DFT results

Within r2SCAN meta-GGA, Li3Lu3C2Cl4 [P-3m1] is found to have a unit cell volume of 201.5 Å³ and a number of atoms in the cell of 12.
Within PET-OMat-S (machine-learned potential), Sn2Si3Ge5 [R3m] is found to have a unit cell volume (hexagonal axes) of 749.5 Å³, a number of atoms in the cell of 30 and a volume per atom of 24.98 Å³.